Simulation summary

Crystal & Symmetry & Method & Result \\
\hline
ZrIr3Si3Ge & Pm & PET-MAD-S 1.6 (machine-learned potential) & unit cell volume 126.0 Å³; number of formula units Z 1 \\
La3TiBi5 & P6_3/mcm & DFT-r2SCAN & unit-cell volume 541.4 Å³; number of atoms in the cell 18; volume per atom 30.08 Å³ \\
PdAuIn4 & P4/mmm & optB88-vdW & volume of the conventional unit cell (6 atoms) 142.4 Å³ \\
δ′-Ti2N & I41/amd & GFN1-xTB (tight binding) & unit cell volume 147.0 Å³; number of atoms in the cell 12 \\
FeBe8Ge3Si4P16 & I-4 & DFT-r2SCAN & unit cell volume 1091 Å³; number of formula units Z 2; volume per atom 17.04 Å³ \\
Ta3InB & Pm-3m & DFT-HSE06 & unit cell volume (Z = 1) 83.81 Å³; volume per atom 16.76 Å³ \\
Nb2Co3Si Laves phase & - & DFT-r2SCAN & volume of the conventional unit cell 151.2 Å³; number of atoms in the cell 12 \\
MnPt5As & P4/mmm & DFT-r2SCAN & unit cell volume (Z = 1) 110.7 Å³ \\
NiWO4 & P2/c & DFT-PBE & conventional cell volume 130.4 Å³; number of formula units Z 2 \\
CoNi4Pd3 & Cmmm & EAM (force field) & volume of the unit cell 202.1 Å³; number of formula units Z 2 \\
CaIn & Pm-3m & PET-MAD-S 1.6 (machine-learned potential) & cell volume V (Z = 1) 56.31 Å³ \\
CsInB2N2 & R-3m & r²SCAN+rVV10 & cell volume (hexagonal axes, Z = 12) 1707 Å³ \\
Au2In2CuSb & R3m & PET-OMat-S (machine-learned potential) & unit cell volume (hexagonal axes) 417.5 Å³; number of atoms in the cell 18 \\
VCu2Zn & I4/mmm & DFT-r2SCAN & unit cell volume 201.4 Å³; number of atoms in the cell 16 \\
Na3Lu3Te2O12 & P1 & DFT-HSE06 & cell volume 246.2 Å³; number of formula units Z 1 \\
Si3Ge5 & P-43m & PET-MAD-S 1.6 (machine-learned potential) & unit-cell volume 174.1 Å³; number of formula units Z 1 \\
La3SbS2 & Immm & r²SCAN+rVV10 & unit cell volume (12 atoms) 341.2 Å³ \\
Cu4InSn2Sb & I4/mmm & PET-OMat-S (machine-learned potential) & unit cell volume (16 atoms) 322.1 Å³ \\
ReAlSi & P4/mmm & DFT-PBE & volume of the unit cell (Z = 2) 82.44 Å³; volume per atom 13.74 Å³ \\
Na2MgHg3 & P6_3/mmc & DFT-r2SCAN & volume of the conventional unit cell (12 atoms) 296.5 Å³ \\
Bi2MnSe4 & C2/m & r²SCAN+rVV10 & unit cell volume 739.2 Å³; number of atoms in the cell 28 \\
TiCu2Au2 & C2/m & DFT-r2SCAN & volume of the unit cell 147.3 Å³; number of formula units Z 2 \\
YScSi2O7 & C2 & MACE-MPA-0 (machine-learned potential) & volume of the unit cell 275.8 Å³; number of atoms in the cell 22 \\
kesterite-type Cu2ZnSnSe4 & - & PET-OMAD-S (machine-learned potential) & unit cell volume (16 atoms) 362.0 Å³ \\
Ta2AlC MAX phase & P63/mmc & DFT-r2SCAN & cell volume (Z = 2) 114.1 Å³ \\
Ti2CoCu & I4/mmm & DFT-PBEsol & unit cell volume (Z = 4) 213.2 Å³; volume per atom 13.32 Å³ \\
Na2HfI6 & R-3 & r²SCAN+D3(BJ) & unit-cell volume (hexagonal axes) 1013 Å³; number of atoms in the cell 27 \\
ZnAl2SnN4 & I-42m & DFT-r2SCAN & unit cell volume (Z = 2) 189.4 Å³ \\
DyTlSe2 & R-3m & MACE-MPA-0 (machine-learned potential) & conventional cell volume (hexagonal axes) 356.6 Å³; number of atoms in the cell 12; volume per atom 29.71 Å³ \\
Ga2NAs & P-4m2 & DFT-PBE & unit-cell volume (4 atoms) 69.17 Å³; volume per atom 17.29 Å³ \\
LiGeTaO5 & C2/c & DFT-PBE & cell volume V (Z = 4) 410.1 Å³ \\
B1 CdO & - & r²SCAN+D4 & conventional cell volume (Z = 4) 104.5 Å³ \\